When U3Si2C2 in I4/mmm is calculated with DFT-LDA, the volume is 14.9 Å³ per atom.
We ran r2SCAN meta-GGA on K3GaO3 in C2/m and found that its electron Frohlich coupling is 3.00, its electron polaron binding is 129 meV, its electron polaron mass is 0.82 m_e and its mean longitudinal polar phonon is 41 meV.
When C40 titanium disilicide in P6_222 (+1.5% uniaxial strain along [1-100], other dimensions held) is calculated with revTPSS, the density of states within about 0.2 eV of the Fermi level is 0.400 states/eV per atom.
When NaTe3 in P-3c1 is calculated with r2SCAN+rVV10, the energy above hull is 6 meV/atom, the cohesive energy is 2.63 eV/atom, the density is 5.27 g/cm³ and the formation energy with spin-orbit coupling is -0.462 eV/atom. In experiments on NaTe3 (P-3c1), the formation enthalpy is -210.6 kJ/mol.